Computed values

With r²SCAN, we obtain for Sr$_{8}$CuIn$_{2}$ (C2/m, no. 12) a volume of the conventional unit cell of 879.6 Å³ and a number of atoms in the cell of 22. With r²SCAN, we obtain for DyNiGe3 (Cmmm) a conventional cell volume (Z = 4) of 354.8 Å³ and a volume per atom of 17.74 Å³.